DFT (r2SCAN) predicts that a dilute As solute in Zr3Ge (P42/n) (remark: it replaces Ge; with a chemical potential of -2.42 eV for the replaced atom) has a heat of solution with respect to the pure elemental solute of -3.41 eV.